Compound, Symmetry, Theory, Remark, Magnetic moment [μB/formula unit]
tetragonal BaLaFeHfO6, I-4, r²SCAN, not the ground state, 5.0